| Formula | Symmetry | Functional | Phonon-limited resistivity at 300 K along the best direction in r2SCAN, with any correction for spin-orbit coupling [μΩ cm] |
|---|---|---|---|
| PdGa | P213 | r²SCAN | 14.58 |